Computed values

FeLaO4Sr (I4mm); r²SCAN+U shifted to the HSE06 gap; photon energy at which the direct absorption coefficient reaches 1 μm⁻¹ 3.77 eV; computed E_onset − Eg 0.17 eV; photon energy at which the direct absorption coefficient reaches 10 μm⁻¹ 4.53 eV; direct-transition absorption coefficient α(589 nm) 0.00 per μm; η_max of an ideal 0.5 μm thick solar cell (direct transitions only) 0.5 %